Simulation summary

At the rVV10 level, rhombohedral Sn6SiS2O6 [R3m] (remark: doubtful: the cell and its end members may not have kept one structure) shows an energy of mixing from Sn6SiO8 and Sn6SiS8 in the F-43m structure of 14.52 meV/atom.